Computed values

## NaCa₂Al₂(PO₄)₂(OH)F₄·2H₂O (space group P2₁/m)
r²SCAN shifted to the HSE06 gap results
real part of the refractive index at 589 nm with the electric field 23° off the a axis: 1.56
refractive index at 589 nm at 38° to the c axis: 1.57
refractive index for 589 nm light polarised parallel to the b-axis: 1.58
measured: refractive index 1.563 (morinite, at 589 nm, middle principal value)